Computed values

r2SCAN+rVV10 predicts that amorphous Ta75La19Zn6 oxide (remark: a learned potential made the glass) has a harmonic heat capacity (500 K) of 0.353 J/(g K) and a harmonic heat capacity (600 K) of 0.366 J/(g K).